We ran HSE on Ca2Na3O6Sb [Fddd, orthorhombic] and found that its theoretical minimum direct band gap is 4.72 eV, its theoretical band gap including spin-orbit coupling is 4.57 eV and its theoretical smallest direct gap including spin–orbit coupling (SOC) is 4.72 eV.